{"formula": "Tl₂AuInBr₆", "sg": "P1", "xc": "HSE06", "computed least direct gap [eV]": 3.06, "computed band gap with spin-orbit coupling [eV]": 2.68, "computed least direct gap with spin-orbit coupling [eV]": 2.97}
{"formula": "ordered TiS₀.₅Se₁.₅", "sg": "C2/m", "case": "same cell size and shape as Hf₂SSe₃", "xc": "rVV10", "lowest optical phonon at the zone centre (negative if imaginary) [cm⁻¹]": -99.95}
{"formula": "YTaTiScOx glass (Y:Ta:Ti:Sc = 45:24:22:9)", "xc": "r2SCAN+rVV10", "remark": "a learned potential made the glass", "Cahill-Pohl minimum thermal conductivity at 300 K [W/(m K)]": 0.98, "Cahill-Pohl minimum thermal conductivity at high temperature [W/(m K)]": 1.1, "longitudinal speed of sound [km/s]": 5.34, "transverse speed of sound [km/s]": 2.82}
{"formula": "ordered MgTe₀.₇₅Se₀.₂₅", "sg": "Pmn2₁", "xc": "r2SCAN+rVV10", "volume [Å³/atom]": 31}
{"formula": "α-MoSi2", "sg": "I4/mmm", "xc": "BEEF-vdW", "energy of formation [eV/atom]": -0.5, "measured": "formation enthalpy -131.9 kJ/mol, or -0.4557 eV/atom (tetragonal)"}
{"formula": "Na2TlMoF6", "sg": "P21/c", "xc": "r2SCAN+U", "magnetisation [T]": 0.22}
{"formula": "CdZn₂O₃", "sg": "Cc", "case": "(101)-oriented surface", "xc": "r2SCAN+rVV10", "surface energy [J/m2]": 1.2}
{"formula": "Ra₃Tc₂O₇", "sg": "I4/mmm", "xc": "r2SCAN", "net moment [μB/atom]": 0.0}
{"formula": "monoclinic hafnium dioxide", "sg": "P2₁/c", "case": "barium–silicon complex (BaHf–SiHf)", "xc": "r2SCAN", "binding energy (positive if they attract) (Ba_Hf(-2) + Si_Hf(0) → Ba_Hf–Si_Hf(-2)) [eV]": 1.44}
{"formula": "NbSiO4", "sg": "I41/amd", "case": "temperature: 300", "xc": "r2SCAN", "share of the heat-carrying phonons' scattering that is by four-phonon collisions at 300 K by the Boltzmann equation in r2SCAN [%]": 5.7, "free path beyond which half of the heat is carried at 300 K by the Boltzmann equation in r2SCAN [nm]": 56.1}
{"formula": "Sc3AuGa5", "sg": "P-62m", "xc": "r2SCAN", "mean Bader charge (Sc) [e]": 1.49, "mean Bader charge (Au) [e]": -1.51, "mean Bader charge (Ga) [e]": -0.59}
{"formula": "SrSn₂As₂", "sg": "R3̄m", "case": "(112̄0)-oriented surface, thickness t = 8.4 Å", "xc": "MGGAC", "surface electron affinity [eV]": 3.6}
{"formula": "Zn₃Al₄", "sg": "C2/m", "xc": "r2SCAN", "width of hyperbolic range [eV]": 0.00, "mean interband ε2 from 800 to 2500 nm": 89}
{"formula": "Sr2HfVC2N2", "sg": "P63/mmc", "case": "double counting: fixed, bands: r2scan, kelvin: 600", "xc": "r2SCAN+DMFT at 600 K with a fixed double counting, paramagnetic", "paramagnet's gap by DMFT [eV]": 0.0, "mass enhancement by DMFT": 1.13, "electronic heat capacity coefficient γ by DMFT, per formula unit [mJ/(mol K²)]": 3.4, "paramagnet's largest lasting local moment along one axis by DMFT [μB]": 0.13, "largest instantaneous local moment along one axis by DMFT [μB]": 1.64}
{"formula": "Mg₃O₂(OH)₂", "sg": "P3̄m1", "xc": "r2SCAN+rVV10", "shear modulus [GPa]": 60, "Young's modulus [GPa]": 148}
{"formula": "Ba2Pt3Ga", "sg": "Pmm2", "case": "Ge substituting for Ga, 1 in 4", "xc": "PBEsol", "density of states within about 0.4 eV of the Fermi level [states/eV per atom]": 0.508}
{"formula": "Ag5BiSe6", "sg": "C2/m", "xc": "r2SCAN", "daylight through a 10 nm film [%]": 53, "width of hyperbolic range [eV]": 0.00, "mean interband ε2 from 800 to 2500 nm": 29}
{"formula": "α-NiMoO4", "sg": "C2/m", "xc": "r2SCAN+U", "bulk over shear modulus": 2.68, "longitudinal sound speed [km/s]": 6.49, "transverse sound speed [km/s]": 3.24, "mean sound speed [km/s]": 3.63, "Debye temperature [K]": 469, "minimum lattice thermal conductivity [W/(m K)]": 1.4}
{"formula": "cubic Sc2O3", "sg": "Ia-3", "case": "Zr on Sc's site, site 8a at 0 0 0, in the growth that favours it most", "xc": "r2SCAN with HSE06 band edges", "formation energy with Fermi level in mid gap [eV]": -1.37}
{"formula": "Mo₂GaC", "sg": "C2/m", "xc": "r2SCAN", "nearest neighbours (Mo–C) [Å]": 2.09, "nearest neighbours (Mo–Ga) [Å]": 2.62}
{"formula": "Ti₃Al (101̄0)/SrBi₂O₄ (100) stack", "xc": "r2SCAN+rVV10", "shortest distance across [Å]": 1.78, "interface dipole [eV]": 1.60}
{"formula": "GaBNAs", "sg": "P6̄m2", "xc": "PBEsol on HSE06 bands with spin–orbit coupling", "hole mobility at 300 K (in the basal plane) [cm²/(V s)]": 1039, "hole mobility at 300 K (along c) [cm²/(V s)]": 97.88, "hole mobility at 300 K (in the strained plane, on average) [cm²/(V s)]": 1039, "hole mobility at 300 K (normal to the strained plane) [cm²/(V s)]": 97.88}
{"formula": "Na₂UO₂(BO₃)", "sg": "Cmcm", "xc": "r2SCAN+U", "mean phonon frequency (Na) [cm-1]": 158, "mean phonon frequency (U) [cm-1]": 145, "mean phonon frequency (B) [cm-1]": 900, "mean phonon frequency (O) [cm-1]": 426}
{"formula": "Sc₂Cu₂Sn", "sg": "P4/mbm", "xc": "r2SCAN", "shear modulus [GPa]": 54.4, "Young's modulus [GPa]": 138, "Poisson ratio": 0.26, "density [g/cm³]": 6.25, "hydrostatic bulk modulus [GPa]": 96.3, "universal anisotropy index": 0.41}
{"formula": "PrPtSb", "sg": "P6₃mc", "xc": "r2SCAN", "volume [Å³/atom]": 25}
{"formula": "ZrTaN3", "sg": "Ibca", "xc": "r2SCAN", "shear modulus [GPa]": 119, "Young's modulus [GPa]": 309}
{"formula": "FeCoNi₂Pt₄", "sg": "I4/mmm", "xc": "r2SCAN", "net moment [μB/atom]": 1.1}
{"formula": "PrTeCl", "sg": "P4/nmm", "case": "holes", "xc": "r2SCAN with spin–orbit coupling", "remark": "The undoped crystal's own electrons and holes change the coefficient by 10 μV/K or more up to 10¹⁸ per cm³ at 600 K and up to 10¹⁹ at 900 K, and the second set's often at heavier doping and lower temperature too. Those values hang on the gap, and on giving electrons and holes the same relaxation time. r2SCAN usually makes a gap too narrow. In the DFT code and without spin-orbit coupling, HSE06 gives these bands a gap of 1.01 eV", "Seebeck coefficient at 600 K (doping 1e+18 per cm³) [μV/K]": 396, "Seebeck coefficient at 600 K (doping 1e+19 per cm³) [μV/K]": 323, "Seebeck coefficient at 600 K (doping 1e+20 per cm³) [μV/K]": 158, "Seebeck coefficient at 600 K (doping 1e+21 per cm³) [μV/K]": 50}
{"formula": "Ba₂Ti₅O₉", "sg": "P4/mmm", "case": "strontium substitutional on barium (SrBa), on 1 of 4 sublattice sites", "xc": "HISS", "density of states within about 0.4 eV of the Fermi level [states/eV per atom]": 0.219}
{"formula": "NiAu₂Zn", "sg": "Fm3̄m", "xc": "r2SCAN", "interband ε2 (0.5 eV)": 8.9, "interband ε2 (0.75 eV)": 11, "interband ε2 (1 eV)": 14, "interband ε2 (1.25 eV)": 15, "interband ε2 (1.5 eV)": 17, "interband ε2 (2 eV)": 15}
{"formula": "ZrNi₆Al", "sg": "P4/mmm", "xc": "r2SCAN", "volume [Å³/atom]": 12}
{"formula": "GeAsP", "sg": "P2₁", "xc": "r2SCAN+rVV10 and r2SCAN", "strongest infrared line [cm-1]": 343, "strongest infrared line's intensity [km/mol]": 49.3, "total infrared intensity [km/mol]": 203, "highest polar longitudinal frequency [cm-1]": 375}